First-principles data

Hf1 K2 Sr1 Te4 (P2/m) was studied in r2SCAN+rVV10, where its volume equals 35 Å³/atom.
Ca2 N4 Sr1 Te1 (Pmn2₁) was studied in DFT-HSE06, where its formation energy equals -0.5 eV/atom.